We ran r2SCAN+rVV10 shifted to the HSE06 gap on monoclinic C₁₃H₁₅FN₂O₂ in No. 15 and found that its direct absorption onset at α = 1 μm⁻¹ is 2.81 eV, its computed absorption edge offset above Eg is 0.03 eV, its direct absorption onset at α = 10 μm⁻¹ is 2.82 eV, its direct optical absorption coefficient α at λ = 589 nm is 0.00 per μm and its ideal solar conversion efficiency of a 0.5 micron thick PV cell without phonon-assisted absorption is 5.8 %. When monoclinic Rh₂Er₅O₁₂ in No. 12 is calculated with hybrid DFT (HSE06) (remark: 4f levels left out), the computed minimum direct band gap is 0.85 eV. We ran DFT (r2SCAN) on monoclinic AgLi₂P₂O₇ in No. 15 and found that its computed bandgap energy is 0.97 eV. When rhombohedral Zr₂ScSrN₄ in No. 166 is calculated with DFT (r2SCAN), the mass per unit volume is 5.90 g/cm³, the atomization energy per atom is 6.37 eV per atom and the density of states at the Fermi energy is 0.174 per eV per atom. We ran r2SCAN+rVV10 on hexagonal Sr₃Ba₃As₄P₂ in No. 189 (at a temperature of 600 K) and found that its phonon thermal conductivity is 1.4 W/(m·K), its monoisotopic lattice thermal conductivity is 1.4 W/(m·K), its lattice thermal conductivity κL for 100 nm grains is 1.1 W/(m·K), its lattice heat diffusivity is 1.1 mm²/s, its isochoric heat capacity per unit volume is 1.27 MJ/(m³ K) and its heat-capacity-weighted relative anharmonic linewidth (% of phonon frequency) is 4.4. When monoclinic ordered GeSe₀.₈S₀.₂ in No. 12 is calculated with DFT (r2SCAN), the bulk modulus B0 is 63 GPa. We ran r2SCAN+rVV10 shifted to the HSE06 gap on monoclinic C₁₂H₁₁ClN₂O in No. 4 and found that its long-wavelength limit of the optical refractive index n∞ is 1.78, its ion-clamped dielectric constant is 3.18, its 589 nm refractive index is 1.83, its long-wavelength birefringence is 0.215, its optical anisotropy Δn (589 nm) is 0.235 and its Abbe number is 23. We ran r2SCAN+rVV10 with HSE06 band edges on InN(101̄0) (P6₃mc) covered by W(110) (Im3̄m) (remark: this method failed a lab check: a barrier's change between two metals on one substrate) and found that its Schottky barrier height for electrons is -0.64 eV and its Schottky barrier height for holes is 1.32 eV. We ran r2SCAN+rVV10 on triclinic C₆H₄O₄N₂·2H₂O in No. 2 and found that its computed bandgap energy is 2.70 eV. We ran DFT (r2SCAN) on Rb replacing K in monoclinic Cd2 K2 O4 Sr1 in C2/m, #12 (substitution level 1/6) and found that its unit-cell parameter a is 12.68 Å, its b-axis lattice constant is 3.743 Å, its unit cell dimension c is 9.053 Å, its average of the 5 shortest interatomic distances from the doping site is 2.837 Å and its ΔV_atom/V_atom is 1.226 %. When a S-site vacancy (VS) in triclinic ordered GeSe₀.₇₅S₀.₂₅ in No. 2 (under the most favorable growth conditions for the defect) is calculated with r2SCAN+rVV10 with HSE06 band edges, the E_form at the VBM (q = +2) is 1.09 eV, the E_form at the VBM (q = +1) is 1.68 eV, the E_form at the VBM (q = 0) is 1.81 eV, the E_form at the VBM (q = -1) is 2.62 eV and the E_form at the VBM (q = -2) is 3.53 eV. We ran r2SCAN+rVV10 on P6/mmm BaAg5(0001) on P-4m2 AlInP2(100) [zincblende (110)] and found that its minimum distance across the interface d_min is 2.63 Å and its interface dipole barrier is -1.83 eV.